First-principles data

Crystal, Space group, Case, Functional, Remark, Result
AlGaCuHf, "Pmmm, orthorhombic", -, r2SCAN, -, reflectivity (450 nm) 52 %; reflectivity (550 nm) 48 %; reflectivity (633 nm) 48 %; reflectivity (650 nm) 49 %
CuHfSi, "I4/mmm, tetragonal", -, r2SCAN, -, CIE L* 75; a* 0.00; CIE b* 1; metric chroma C*_ab 1
Zn16Si16Sb31N(001) surface, "C2, monoclinic", -, r2SCAN, may be polar, E_surf 0.68 J/m2
Al2CuNdLa2O9, "Imma, orthorhombic", -, r2SCAN, -, crystallographic density D_x 6.87 g/cc; E_compound − E_competing phases 14 meV atom⁻¹
WBa3N4, "Pbca, orthorhombic", -, r2SCAN, -, crystallographic density D_x 6.24 g/cc; E_compound − E_competing phases -193 meV atom⁻¹; cohesive energy 5.29 eV atom⁻¹
BiBa4P, "P4/mmm, tetragonal", -, r2SCAN+rVV10, -, average interband contribution to Im(ε) in the 800–2500 nm range 4.4
V3Nb3Sb2, "Pmm2, orthorhombic", -, r2SCAN, -, shear modulus of elasticity 82.3 GPa; elastic modulus 214 GPa; ν 0.30; crystallographic density D_x 8.37 g/cc; B 179 GPa; universal anisotropy factor A_U 0.46
InScO2, "P63/mmc, hexagonal", -, HSE03, -, wavenumber of the lowest-lying optical phonon at the Brillouin zone centre (negative if imaginary) -89.80 cm⁻¹
Tl2MnSiSe4, I-42m, -, HSE06, -, theoretical band gap E_g 1.07 eV
CrMn2Te6, "P-31m, trigonal", -, r2SCAN+rVV10, -, shear modulus of elasticity 13.9 GPa; elastic modulus 36.8 GPa; ν 0.33; crystallographic density D_x 6.48 g/cc; B 33.5 GPa; universal anisotropy factor A_U 2.5
CaScGaO4, R3m, -, r2SCAN, -, atomic volume 12.6 Å³ per atom
Pd2Ta3, "I4/mmm, tetragonal", +1.5% (100) biaxial strain, PBEsol, -, atomic volume 16.5 Å³ per atom